First-principles data

| compound | symmetry | case | method | lattice thermal conductivity [W/(m K)] | isotopically pure lattice thermal conductivity [W/(m K)] | lattice thermal conductivity in 100 nm grains [W/(m K)] | lattice thermal diffusivity [mm²/s] | isochoric heat capacity [MJ/(m³ K)] | heat capacity weighted anharmonic linewidth percent of frequency |
|---|---|---|---|---|---|---|---|---|---|
| MgGeAs2 | I-42d | at 600 K | r²SCAN | 7.2 | 7.2 | 4.0 | 4.4 | 1.64 | 1.5 |